DFT results

When Cs2Rb3OsO6 (C2/m) is calculated with r2SCAN meta-GGA, the effective mass of electrons in the [101] direction is 1.3 mₑ, the electron effective mass along [010] is 4.5 mₑ and the electron mass 5° off the [10−1] direction is 14 mₑ. When Ni2(O3)(SO4) (Pmn21) is calculated with r2SCAN+U, the electron effective mass along c is 3.8 mₑ, the a-axis electron effective mass is 4.5 mₑ and the electron effective mass along [010] is 27 mₑ. We ran r2SCAN meta-GGA on Sr2CaWN4 (Pmn21) and found that its electron effective mass along c is 0.87 mₑ, its a-axis electron effective mass is 1.4 mₑ and its electron effective mass along [010] is 3.9 mₑ. We ran r2SCAN meta-GGA on NaHf2N3 (Cmcm) and found that its electron effective mass along [010] is 0.21 mₑ, its electron effective mass along c is 0.24 mₑ and its a-axis electron effective mass is 2.5 mₑ. We ran r2SCAN+rVV10 on CCl4 (P21/c) and found that its electron effective mass along [010] is 3.2 mₑ, its electron mass 15° off the [101] direction is 10 mₑ and its electron mass 14° off the [10−1] direction is 15 mₑ. When Li4O(CO3) (Cm) is calculated with r2SCAN meta-GGA, the electron effective mass at 17° from the a axis is 0.93 mₑ, the electron effective mass along [010] is 1.0 mₑ and the effective electron mass at 17° to the ab-plane normal is 1.6 mₑ. When weberite-type Na2MgInF7 is calculated with r2SCAN meta-GGA, the electron effective mass along [010] is 0.62 mₑ, the a-axis electron effective mass is 0.62 mₑ and the electron effective mass along c is 0.64 mₑ. We ran r2SCAN+rVV10 on C20H8F10O4 (P-1) and found that its electron effective mass at 4° from the normal to the bc plane is 1.7 mₑ and its effective electron mass along a direction 2° from [010] is 7.9 mₑ. We ran r2SCAN meta-GGA on Bi3ZrNbO9 (P21) and found that its electron effective mass along [010] is 0.53 mₑ, its electron effective mass at 7° from the a axis is 0.59 mₑ and its effective electron mass at 7° to the ab-plane normal is 1.9 mₑ. We ran r2SCAN+U+rVV10 on RbMnI3 (P-1) and found that its effective electron mass at 20° to the ab-plane normal is 16 mₑ, its electron effective mass at 23° from the normal to the bc plane is 20 mₑ and its effective electron mass along a direction 6° from [010] is 29 mₑ. We ran r2SCAN meta-GGA on Ce2PuTaN6 (P21/c) and found that its electron effective mass at 8° from the a axis is 7.5 mₑ, its electron effective mass along [010] is 10 mₑ and its effective electron mass at 8° to the ab-plane normal is 23 mₑ. We ran r2SCAN meta-GGA on Sc2Se3 (R-3c) and found that its ab-plane effective electron mass is 1.3 mₑ and its electron effective mass along c is 2.7 mₑ. When Ba(PF6)2 (P1) is calculated with r2SCAN+rVV10, the electron effective mass at 3° from the a axis is 0.61 mₑ, the electron effective mass at 8° from the normal to the ac plane is 0.72 mₑ and the effective electron mass at 3° to the ab-plane normal is 0.98 mₑ. When LiScP2S6 (P-31c) is calculated with r2SCAN+rVV10, the ab-plane effective electron mass is 0.92 mₑ and the electron effective mass along c is 22 mₑ. When C12H14N2O8S2 (P21/c) is calculated with r2SCAN+rVV10, the a-axis electron effective mass is 2.0 mₑ, the electron effective mass along [010] is 30 mₑ and the electron effective mass along c is 32 mₑ. When RbTlCaBr4 (I4mm) is calculated with r2SCAN+rVV10, the ab-plane effective electron mass is 0.79 mₑ.